DFT results

Calculations on CrWB8 (space group Pmn21) (at 12 GPa) with DFT-r2SCAN yield a longest distance from B to its first shell of neighbours of 2.242 Å and a change in volume of -4.186 %.